First-principles data

r²SCAN+rVV10 predicts that Rb4ThPu3Se8 [#166] has a calculated energy gap of 0.00 eV.

r²SCAN+rVV10 gives Nd3Te4 [#220] a 1D u_rms(Nd) at 0 K of 0.042 angstrom and a 1D u_rms(Te) at 0 K of 0.039 angstrom.

DFT (r2SCAN) gives Hf8C3N2 [#12] a mean Hf Bader volume of 15.8 Å³, a mean C Bader volume of 14.0 Å³ and a mean N Bader volume of 12.2 Å³.

r²SCAN+SOC predicts that Sr3Mg2P4 [C2/m] has a spin-orbit-induced spin splitting in the valence band of 0.00 meV, a valence-band linear Rashba/Dresselhaus spin-splitting coefficient of 0.00 eV Å, a conduction-band spin splitting of 0.00 meV and a linear spin-splitting coefficient of the conduction band of 0.00 eV Å.

DFT (r2SCAN) predicts that Ti2TaAl [#63] has a bulk modulus K of 142 GPa.

DFT (r2SCAN) gives Ca2Ir3Ga9 [#15] a density of states at the Fermi level with spin-orbit coupling of 0.33 per eV per atom.

r²SCAN with independent particles and HSE06's gap, where absorption reaches 1 per μm predicts that Mg7RuMo16O56 [#1] (gap: HSE06, wavelength: 589, thickness: 500) (remark: by direct transitions alone, 0.13 eV above the indirect gap) has an absorption onset (α = 1 μm⁻¹) of 2.45 eV.

DFT (r2SCAN) predicts that HfVFe4 [#216] has a mean Hf Bader volume of 13.9 Å³, a mean V Bader volume of 12.3 Å³ and a mean Fe Bader volume of 13.9 Å³.

r²SCAN+rVV10 predicts that La3CoSb [Pm-3m] has a spectral position of the reflectivity minimum of 630 nm and a dip reflectance of 38 %.

r²SCAN+rVV10 predicts that BaGa4Te7 [#31] has an elastic tensor component C11 of 50.0 GPa, an elastic tensor component C12 of 16.3 GPa, an elastic tensor component C13 of 9.5 GPa, an elastic tensor component C22 of 51.1 GPa, an elastic tensor component C23 of 6.6 GPa and an elastic tensor component C33 of 49.6 GPa.

DFT (r2SCAN) predicts that HfTaAg [#129] has a bulk modulus K of 145 GPa.

DFT (r2SCAN) predicts that a neutral palladium-site vacancy (VPd) in SrCa2Pd2Pt7 [#166] (Pd-rich) has a ΔEf without atomic relaxation of 0.99 eV and a Δμ_tot of 0.0 μB.